First-principles data

* Ca2FeO3Cl(100) surface [#129], Ca2FeO3Cl-terminated, with Ca2FeO3Cl beneath, from the bulk band edges: r2SCAN+U surface ionization energy 5.05 eV
* CdZnGe2P4 [#82]: GW (G0W0 from r2SCAN) computed least direct gap 1.89 eV, quasiparticle weight at valence top 0.77, quasiparticle weight at conduction bottom 0.78, computed band gap with spin-orbit coupling 1.87 eV, computed least direct gap with spin-orbit coupling 1.88 eV
* K2HfCl6 (potassium hexachlorohafnate) [#14]: r2SCAN+rVV10 hole mass (at 11° from the normal to the ab plane) 3.5 m_e, hole mass (at 11° from a) 6.1 m_e, hole mass (along b) 6.2 m_e
* AgCuSc2S4 [#121]: PBEsol elastic constant C13 64.40 GPa, elastic constant C33 74.67 GPa, elastic constant C44 10.39 GPa, Poisson's ratio (Hill average) 0.434, longitudinal speed of sound in a polycrystal 4.782 km/s, transverse speed of sound in a polycrystal 1.637 km/s
* ScInSn [#63]: r2SCAN density 6.628 g/cm³, mean distance to the nearest neighbour 3.013 Å, lattice constant a 4.284 Å, lattice constant b 15.46 Å, lattice constant c 4.213 Å, mean distance from the Sc site to its 12 nearest neighbours 3.221 Å
* Cs2KLuSb2 [Ibam]: r2SCAN+rVV10 electrons per atom (filled shells, Cs 5p) 6.0, band centre from the valence band top (filled shells, Cs 5p) -9.58 eV, electrons per atom (filled shells, K 3p) 6.0, band centre from the valence band top (filled shells, K 3p) -14.55 eV, electrons per atom (filled shells, Lu 5d) 1.9, electrons per atom (filled shells, Lu 4f) 14
* Ba3In2GeSi [#44]: r2SCAN formation energy -0.59 eV/atom
* Gd2CBr [P63/mmc]: r2SCAN mean interband ε2 from 800 to 2500 nm 11
* BaNpO4(OH)·H2O [#2], conduction electrons: HSE06 + SOC (remark: The electrons are so heavy that they may hop rather than move in bands, which the calculation assumes) Seebeck coefficient at 300 K (doping 1e+18 per cm³) -771 μV/K, Seebeck coefficient at 300 K (doping 1e+19 per cm³) -573 μV/K, Seebeck coefficient at 300 K (doping 1e+20 per cm³) -373 μV/K, Seebeck coefficient at 300 K (doping 1e+21 per cm³) -166 μV/K
* Y8Al3N6 [P-3m1], neutral Al vacancy: r2SCAN change of the net moment by a vacancy 0.00 μB
* Cs2MnHfSe4 [Fddd]: r2SCAN+rVV10 energy above hull 54 meV/atom, cohesive energy 4.23 eV/atom, density 4.75 g/cm³, formation energy with spin-orbit coupling -1.413 eV/atom
* K2MgH4 [#139]: r2SCAN strongest infrared line 585 cm-1, strongest infrared line's intensity 5474 km/mol, total infrared intensity 10896 km/mol, highest polar longitudinal frequency 1249 cm-1
* Ba3Sb4 [#43]: r2SCAN+rVV10 energy above hull 0.0 meV/atom, cohesive energy 3.66 eV/atom, density 5.40 g/cm³, formation energy with spin-orbit coupling -1.108 eV/atom
* CaSnO2S [#99]: r2SCAN hole mass (in the ab plane) 0.97 m_e, hole mass (along c) 3.6 m_e
* HfRhCuZn [#119]: r2SCAN absorption of a small sphere in water (400 to 700 nm) 12 μm²/μm³, absorption of a small sphere in water (700 to 1350 nm) 4.5 μm²/μm³
* NbNiB [Cmcm]: r2SCAN rms displacement along one axis at 298 K (Nb) 0.050 Å, rms displacement along one axis at 298 K (Ni) 0.078 Å, rms displacement along one axis at 298 K (B) 0.062 Å
* La3RuZn2 [P4/mmm]: SevenNet-l3i5 (machine-learned potential) volume 25.1 Å³/atom
* melt-quenched amorphous Al2HfO5, Ir substitutional on Al (Ir_Al): HSE06 (remark: this method missed its lab check; a learned potential made the glass) standard deviation over sites of the vertical level above valence band (charge -1 to -2) 0.48 eV, standard deviation over sites of the vertical level above valence band (charge -2 to -1) 0.29 eV
* Rb2HgI2Cl2 [#11]: r2SCAN+rVV10 volume 36.4 Å³/atom
* Mn2Ni9Ge [#123]: r2SCAN field gradient Vzz (Mn) 0.23 ×10²¹ V/m², field gradient's asymmetry (Mn) 0.00, quadrupole coupling size (Mn) 1.83 MHz, highest NQR line (Mn) 0.549 MHz
* anatase titanium dioxide, N substitutional on O paired with a N substitutional on O (N_O–N_O): HSE06 (remark: a level of N_O–N_O may be missing) net spin moment (charge +4) 0 μB, net spin moment (charge +2) 0 μB, net spin moment (charge -2) 0 μB
* K2AlGaSe4 [#82]: PBEsol+SOC hole mass (harmonic mean over directions) 0.604 m_e
* Ni5CuIn2 [#166]: PBEsol lowest optical phonon at the zone centre (negative if imaginary) 68.25 cm⁻¹
* LaAgAu2 [#225]: r2SCAN interband ε2 (3 eV) 5.5, interband ε2 (5 eV) 5.6